DFT results

Sc$_4$GaAsTe$_2$ (space group P2/m, No. 10) by r²SCAN => elastic constant (C46) 17.1 GPa
SrMgAl (space group Imma, No. 74) by r²SCAN => elastic constant (C11) 72.1 GPa, elastic constant (C12) 13.1 GPa, elastic constant (C13) 22.6 GPa, elastic constant (C22) 77.6 GPa, elastic constant (C23) 22.5 GPa, elastic constant (C33) 69.0 GPa
LuBiO$_4$ (space group P2/c, No. 13) by r²SCAN => elastic constant (C44) 34.7 GPa, elastic constant (C55) 7.1 GPa, elastic constant (C66) 22.8 GPa, elastic constant (C15) 18.6 GPa, elastic constant (C25) 15.4 GPa, elastic constant (C35) -5.8 GPa
Mg$_2$Pt$_2$Sn (space group Immm, No. 71) by r²SCAN => elastic constant (C44) 10.6 GPa, elastic constant (C55) 27.5 GPa, elastic constant (C66) 40.8 GPa
SrBiMnSbO$_6$ (space group Pc, No. 7) by r2SCAN+U => elastic constant (C44) 69.8 GPa, elastic constant (C55) 67.1 GPa, elastic constant (C66) 44.3 GPa, elastic constant (C15) 6.2 GPa, elastic constant (C25) 3.4 GPa, elastic constant (C35) 7.7 GPa
Co$_2$CrTe$_6$ (space group R3, No. 146) by r²SCAN => elastic constant (C11) 87.3 GPa, elastic constant (C12) 28.3 GPa, elastic constant (C13) 46.4 GPa, elastic constant (C33) 96.6 GPa, elastic constant (C44) 24.4 GPa
ZnBe2Se3 (space group Cc) by r²SCAN => elastic constant (C11) 144 GPa, elastic constant (C12) 44.7 GPa, elastic constant (C13) 34.9 GPa, elastic constant (C22) 145 GPa, elastic constant (C23) 35.1 GPa, elastic constant (C33) 150 GPa
Mn3Sb4(N2H4)2(OH)2S8 (space group P-1) by r2SCAN+rVV10 => elastic constant (C44) 25.9 GPa, elastic constant (C55) 11.6 GPa, elastic constant (C66) 9.0 GPa, elastic constant (C14) -0.1 GPa, elastic constant (C15) -4.7 GPa, elastic constant (C16) -0.3 GPa
BaAg$_2$VSeS$_3$ (space group P1, No. 1) by r²SCAN => elastic constant (C45) -0.4 GPa, elastic constant (C46) -2.6 GPa, elastic constant (C56) 1.8 GPa
La4PtSi3 (space group Pmm2) by r²SCAN => elastic constant (C44) 30.1 GPa, elastic constant (C55) 18.2 GPa, elastic constant (C66) 45.4 GPa
Cu$_2$MgSnTe$_4$ (space group I$\bar{4}$2m, No. 121) by r2SCAN+rVV10 and r2SCAN => elastic constant (C11) 64.9 GPa, elastic constant (C12) 42.6 GPa, elastic constant (C13) 41.9 GPa, elastic constant (C33) 68.6 GPa, elastic constant (C44) 25.8 GPa, elastic constant (C66) 28.6 GPa
MnBe2 (space group P63/mmc) by r²SCAN => elastic constant (C11) 308 GPa, elastic constant (C12) -3.3 GPa, elastic constant (C13) 1.5 GPa, elastic constant (C33) 317 GPa, elastic constant (C44) 151 GPa
BaSrYWO$_6$ (space group P$\bar{1}$, No. 2) by r2SCAN+U => elastic constant (C24) -6.0 GPa, elastic constant (C25) 1.3 GPa, elastic constant (C26) 2.1 GPa, elastic constant (C34) -5.7 GPa, elastic constant (C35) 0.3 GPa, elastic constant (C36) -13.7 GPa
MnInAlSe$_4$ (space group I$\bar{4}$, No. 82) by r2SCAN+rVV10 and HSE06 => elastic constant (C11) 50.3 GPa, elastic constant (C12) 24.3 GPa, elastic constant (C13) 32.9 GPa, elastic constant (C33) 52.6 GPa, elastic constant (C44) 27.6 GPa, elastic constant (C66) 21.4 GPa
Ca$_2$YTaN$_4$ (space group P2/m, No. 10) by r²SCAN => elastic constant (C44) 117 GPa, elastic constant (C55) 98.0 GPa, elastic constant (C66) 142 GPa, elastic constant (C15) 9.7 GPa, elastic constant (C25) 7.1 GPa, elastic constant (C35) -5.3 GPa
MgPtSi (space group Pnma) by r²SCAN => elastic constant (C11) 195 GPa, elastic constant (C12) 58.0 GPa, elastic constant (C13) 85.7 GPa, elastic constant (C22) 218 GPa, elastic constant (C23) 139 GPa, elastic constant (C33) 243 GPa
chalcopyrite BeSiN$_2$ (space group I$\bar{4}$2d, No. 122) by r²SCAN => elastic constant (C11) 389 GPa, elastic constant (C12) 149 GPa, elastic constant (C13) 161 GPa, elastic constant (C33) 427 GPa, elastic constant (C44) 256 GPa, elastic constant (C66) 243 GPa
ScVIr$_2$Sb$_2$ (space group Pmn2$_1$, No. 31) by r²SCAN => elastic constant (C44) 72.5 GPa, elastic constant (C55) 68.7 GPa, elastic constant (C66) 58.1 GPa
Y$_8$ZnSe$_4$S$_3$ (space group R$\bar{3}$m, No. 166) by r²SCAN => elastic constant (C11) 138 GPa, elastic constant (C12) 44.3 GPa, elastic constant (C13) 59.0 GPa, elastic constant (C33) 123 GPa, elastic constant (C44) 63.0 GPa, elastic constant (C14) -24.1 GPa
Ba$_4$Mn$_3$O$_7$(BO$_3$) (space group Amm2, No. 38) by r2SCAN+U => elastic constant (C11) 227 GPa, elastic constant (C12) 77.7 GPa, elastic constant (C13) 88.3 GPa, elastic constant (C22) 164 GPa, elastic constant (C23) 74.8 GPa, elastic constant (C33) 199 GPa
HfTi$_2$Pd$_4$Sb$_4$ (space group I$\bar{4}$2m, No. 121) by r²SCAN => elastic constant (C11) 157 GPa, elastic constant (C12) 97.9 GPa, elastic constant (C13) 95.9 GPa, elastic constant (C33) 152 GPa, elastic constant (C44) 50.2 GPa, elastic constant (C66) 57.0 GPa
LaAu5Zn (space group I-4m2) by r²SCAN (remark: elastically unstable) => elastic constant (C11) 121 GPa, elastic constant (C12) 137 GPa, elastic constant (C13) 85.2 GPa, elastic constant (C33) 197 GPa, elastic constant (C44) 20.1 GPa, elastic constant (C66) 19.7 GPa
YAlGeO$_5$ (space group Pbam, No. 55) by r²SCAN => elastic constant (C11) 286 GPa, elastic constant (C12) 130 GPa, elastic constant (C13) 117 GPa, elastic constant (C22) 375 GPa, elastic constant (C23) 126 GPa, elastic constant (C33) 387 GPa
Sc6Sb3As2Se (space group C2/m) by r²SCAN => elastic constant (C11) 172 GPa, elastic constant (C12) 33.5 GPa, elastic constant (C13) 33.9 GPa, elastic constant (C22) 140 GPa, elastic constant (C23) 63.5 GPa, elastic constant (C33) 141 GPa